Task: estimate the PBEsol+DMFT result for Ca2CoNi3 (space group C2/m).
Answer: electronic heat capacity coefficient 22.194 mJ/(mol K²)

Q: What does PBEsol+DMFT give for tetragonal SnRhTa<sub>4</sub> (space group I422)?
A: The electronic heat capacity coefficient is 12.648 mJ/(mol K²).

Task: estimate the PBEsol+DMFT result for cubic MnAl (manganese aluminum) (space group Pm-3m).
Answer: electronic heat capacity coefficient 43.38 mJ/(mol K²)

Task: estimate the PBEsol+DMFT result for hexagonal Co<sub>3</sub>SnGe<sub>2</sub> (space group P6/mmm).
Answer: electronic heat capacity coefficient 6.270 mJ/(mol K²)

Q: What does PBEsol+DMFT give for A15 Nb<sub>3</sub>Si?
A: The electronic heat capacity coefficient is 13.108 mJ/(mol K²).
In experiments on it, the Sommerfeld coefficient is 24 mJ/(mol K²) (A15).

Q: What does PBEsol+DMFT give for Y2CoNi3Si4 (space group P-4m2)?
A: The electronic heat capacity coefficient is 21.24 mJ/(mol K²).

Q: What does PBEsol+DMFT give for cubic W<sub>5</sub>V<sub>3</sub> (space group Im-3m) (-2.4% axial strain in the [111] direction)?
A: The electronic heat capacity coefficient is 10.640 mJ/(mol K²).

Q: What does PBEsol+DMFT give for monoclinic V<sub>3</sub>TiC<sub>2</sub>As<sub>2</sub> (space group Cm)?
A: The electronic heat capacity coefficient is 8.064 mJ/(mol K²).